Simulation summary

[r2SCAN+rVV10] NaSbP2S6 (P2_1, No. 4): cell volume = 453.4 Å³, number of formula units Z = 2, volume per atom = 22.67 Å³
[PBEsol] GeO2 (Fm-3m, No. 225): unit cell volume (12 atoms) = 108.5 Å³
[PBE+U] Gd7Ni5In6Ge3 (P-6): volume of the conventional unit cell (21 atoms) = 450.7 Å³
[r2SCAN] FeMnCu2S4 (I-42m, No. 121): cell volume V (Z = 2) = 295.5 Å³
[r2SCANh] Mo8Sc7FeBa16O48 (I4/mmm, No. 139): conventional cell volume = 2178 Å³, number of atoms in the cell = 160
[r2SCAN] NiCuAl (Imma): cell volume = 148.7 Å³, number of formula units Z = 4
[SCAN] In4Al2P3As3 (P3m1): cell volume V (Z = 1) = 300.2 Å³
[r2SCAN+U] Np2La2O9 (P-1, No. 2): unit cell volume (26 atoms) = 382.7 Å³
[HSE06] Au3AgLi4Se4 (C2/m, No. 12) (remark: doubtful: it relaxed to a cell whose proportions differ from the given one's by over 8%): volume of the unit cell = 532.6 Å³, number of formula units Z = 2
[MS2] Mo2Nb (P4/mmm, No. 123): unit-cell volume = 97.27 Å³, number of formula units Z = 2
[r2SCAN] Cu3CS4 (I-42m, No. 121): volume of the unit cell (16 atoms) = 245.4 Å³
[PBE] AlRu2Mo (P4/mmm, No. 123): cell volume = 57.12 Å³, number of atoms in the cell = 4, volume per atom = 14.28 Å³
[RPBE] Ni3PtGe4 (P4/mmm, No. 123): unit-cell volume = 115.0 Å³, number of atoms in the cell = 8
[PBEsol] K2IBr (P4/mmm, No. 123): conventional cell volume (4 atoms) = 158.1 Å³, volume per atom = 39.52 Å³
[rVV10] CdSiSeTe2 (R3m): unit-cell volume (hexagonal axes, 15 atoms) = 407.7 Å³
[PET-MAD-S 1.6 (machine-learned potential)] SiGe5P8 (Pm, No. 6): conventional cell volume = 320.9 Å³, number of formula units Z = 1
[r2SCAN+rVV10] Al4Ga2AuCs (P4/mmm, No. 123): cell volume (8 atoms) = 170.0 Å³
[r2SCAN] Au3Ag3Fr2S4 (P-1, No. 2): unit-cell volume (12 atoms) = 377.7 Å³, volume per atom = 31.48 Å³
[r2SCAN+rVV10] Ni2Ir (Immm): unit cell volume = 71.22 Å³, number of formula units Z = 2
[r2SCAN] Pd4SnSb (C2/m): conventional cell volume (12 atoms) = 212.8 Å³
[HSEsol] NiPS3 (C2/m): unit cell volume (20 atoms) = 380.6 Å³
[SevenNet-0 (machine-learned potential)] CoAuK2O4 (Pm, No. 6): cell volume V (Z = 1) = 156.2 Å³
[LDA] IrMg2Li (Fm-3m, No. 225): unit-cell volume (Z = 4) = 241.3 Å³
[PBE] CuRu (P-6m2, No. 187): unit cell volume = 26.28 Å³, number of atoms in the cell = 2